DFT results

DFT (r2SCAN) run on monoclinic barium neodymium indium oxide (BaNdInO4) (space group P21/c), evaluated at temperature T = 300 K finished: 50% thermal conductivity accumulation frequency = 39 cm^-1, 90% thermal conductivity accumulation frequency = 205 cm^-1
DFT (r2SCAN) run on trigonal Sc2O2S (space group P-3m1), evaluated at temperature T = 300 K finished: 50% thermal conductivity accumulation frequency = 133 cm^-1, 90% thermal conductivity accumulation frequency = 269 cm^-1
DFT (r2SCAN) run on rhombohedral magnesium manganese scandium sulfide (MgMnSc4S8) (space group R3m), evaluated at temperature T = 300 K finished: 50% thermal conductivity accumulation frequency = 46 cm^-1, 90% thermal conductivity accumulation frequency = 128 cm^-1
r2SCAN+rVV10 run on hexagonal cesium gadolinium sulfide (CsGdS2) (space group P63/mmc), evaluated at temperature T = 300 K finished: 50% thermal conductivity accumulation frequency = 51 cm^-1, 90% thermal conductivity accumulation frequency = 105 cm^-1
r2SCAN+U run on monoclinic SrLaFeSnO6 (space group Pc), evaluated at temperature T = 600 K finished: 50% thermal conductivity accumulation frequency = 53 cm^-1, 90% thermal conductivity accumulation frequency = 225 cm^-1
DFT (r2SCAN) run on orthorhombic SrGe2B2O8 (space group Pnma), evaluated at temperature T = 300 K finished: 50% thermal conductivity accumulation frequency = 54 cm^-1, 90% thermal conductivity accumulation frequency = 197 cm^-1
DFT (r2SCAN) run on FeAsTe (space group P21/c), at 600 K finished: 50% thermal conductivity accumulation frequency = 75 cm^-1, 90% thermal conductivity accumulation frequency = 137 cm^-1
DFT (r2SCAN) run on cubic Ti-Ru-Rh-Al compound TiRuRhAl (space group F-43m), evaluated at temperature T = 600 K finished: 50% thermal conductivity accumulation frequency = 132 cm^-1, 90% thermal conductivity accumulation frequency = 245 cm^-1
DFT (r2SCAN) run on triclinic KPr(SO4)2 (space group P-1), evaluated at temperature T = 300 K finished: 50% thermal conductivity accumulation frequency = 46 cm^-1, 90% thermal conductivity accumulation frequency = 172 cm^-1
DFT (r2SCAN) run on RbAlF4 (space group Pmmn), at 300 K finished: 50% thermal conductivity accumulation frequency = 282 cm^-1, 90% thermal conductivity accumulation frequency = 509 cm^-1
r2SCAN+rVV10 run on monoclinic Ga2TeSeS (space group Cc), evaluated at temperature T = 300 K finished: 50% thermal conductivity accumulation frequency = 36 cm^-1, 90% thermal conductivity accumulation frequency = 72 cm^-1
DFT (r2SCAN) run on monoclinic calcium aluminum arsenide (Ca3Al2As4) (space group C2/c), evaluated at temperature T = 300 K finished: 50% thermal conductivity accumulation frequency = 49 cm^-1, 90% thermal conductivity accumulation frequency = 161 cm^-1
r2SCAN+rVV10 run on monoclinic mercury zinc telluride (HgZn2Te3) (space group Cc), evaluated at temperature T = 300 K finished: 50% thermal conductivity accumulation frequency = 19 cm^-1, 90% thermal conductivity accumulation frequency = 76 cm^-1
DFT (r2SCAN) run on monoclinic ZrAs2O7 (space group C2/c), evaluated at temperature T = 600 K finished: 50% thermal conductivity accumulation frequency = 55 cm^-1, 90% thermal conductivity accumulation frequency = 253 cm^-1
r2SCAN+rVV10 run on orthorhombic strontium bismuth arsenide (Sr3BiAs) (space group Pmmn), evaluated at temperature T = 300 K finished: 50% thermal conductivity accumulation frequency = 60 cm^-1, 90% thermal conductivity accumulation frequency = 130 cm^-1
DFT (r2SCAN) run on monoclinic nickel chromium sulfide (NiCr2S4) (space group C2/m), evaluated at temperature T = 300 K finished: 50% thermal conductivity accumulation frequency = 74 cm^-1, 90% thermal conductivity accumulation frequency = 174 cm^-1
r2SCAN+rVV10 run on monoclinic SbTeSe (space group C2/m), evaluated at temperature T = 300 K finished: 50% thermal conductivity accumulation frequency = 26 cm^-1, 90% thermal conductivity accumulation frequency = 67 cm^-1
DFT (r2SCAN) run on orthorhombic potassium platinum sulfide (K2PtS2) (space group Immm), evaluated at temperature T = 600 K finished: 50% thermal conductivity accumulation frequency = 58 cm^-1, 90% thermal conductivity accumulation frequency = 130 cm^-1
DFT (r2SCAN) run on cubic zinc aluminum chromium sulfide (ZnAlCr4S8) (space group F-43m), evaluated at temperature T = 600 K finished: 50% thermal conductivity accumulation frequency = 57 cm^-1, 90% thermal conductivity accumulation frequency = 153 cm^-1
DFT (r2SCAN) run on rhombohedral NaBa3SbO6 (space group R-3c), evaluated at temperature T = 300 K finished: 50% thermal conductivity accumulation frequency = 46 cm^-1, 90% thermal conductivity accumulation frequency = 141 cm^-1
DFT (r2SCAN) run on tetragonal cesium zinc arsenide (CsZn4As3) (space group P4/mmm), evaluated at temperature T = 300 K finished: 50% thermal conductivity accumulation frequency = 43 cm^-1, 90% thermal conductivity accumulation frequency = 97 cm^-1
DFT (r2SCAN) run on InGaO3 II, evaluated at temperature T = 600 K finished: 50% thermal conductivity accumulation frequency = 68 cm^-1, 90% thermal conductivity accumulation frequency = 210 cm^-1
DFT (r2SCAN) run on rhombohedral CaZr(BO3)2 (space group R-3), evaluated at temperature T = 300 K finished: 50% thermal conductivity accumulation frequency = 82 cm^-1, 90% thermal conductivity accumulation frequency = 207 cm^-1
r2SCAN+U run on hetaerolite (ZnMn2O4), evaluated at temperature T = 600 K finished: 50% thermal conductivity accumulation frequency = 75 cm^-1, 90% thermal conductivity accumulation frequency = 263 cm^-1
DFT (r2SCAN) run on monoclinic lanthanum yttrium scandium oxide (La2YScO6) (space group P21/c), evaluated at temperature T = 300 K finished: 50% thermal conductivity accumulation frequency = 50 cm^-1, 90% thermal conductivity accumulation frequency = 189 cm^-1
DFT (r2SCAN) run on rhombohedral ZnGeF6 (space group R-3), evaluated at temperature T = 600 K finished: 50% thermal conductivity accumulation frequency = 63 cm^-1, 90% thermal conductivity accumulation frequency = 175 cm^-1
r2SCAN+rVV10 run on KP (space group P212121), at 300 K finished: 50% thermal conductivity accumulation frequency = 45 cm^-1, 90% thermal conductivity accumulation frequency = 144 cm^-1
r2SCAN+U run on monoclinic Cu2CoSiO5 (space group C2/m), evaluated at temperature T = 300 K finished: 50% thermal conductivity accumulation frequency = 50 cm^-1, 90% thermal conductivity accumulation frequency = 171 cm^-1
DFT (r2SCAN) run on monoclinic Li2CoGeS4 (space group Pc), evaluated at temperature T = 300 K finished: 50% thermal conductivity accumulation frequency = 48 cm^-1, 90% thermal conductivity accumulation frequency = 106 cm^-1
r2SCAN+U run on tetragonal Sr2CoO2Cl2 (space group I4/mmm), evaluated at temperature T = 600 K finished: 50% thermal conductivity accumulation frequency = 74 cm^-1, 90% thermal conductivity accumulation frequency = 281 cm^-1
DFT (r2SCAN) run on tetragonal silver magnesium gallium sulfide (AgMg2GaS4) (space group I-42m), evaluated at temperature T = 600 K finished: 50% thermal conductivity accumulation frequency = 36 cm^-1, 90% thermal conductivity accumulation frequency = 153 cm^-1
r2SCAN+U run on monoclinic aluminum chromium oxide (Al2CrO5) (space group C2/c), evaluated at temperature T = 300 K finished: 50% thermal conductivity accumulation frequency = 117 cm^-1, 90% thermal conductivity accumulation frequency = 306 cm^-1